Computed values

monoclinic calcium diantimonide (CaSb2) (P2_1/m, no. 11); r2SCAN meta-GGA (remark: doubtful: this method may have relaxed the cell to another structure than the given one); unit cell volume (Z = 2) 176.2 Å³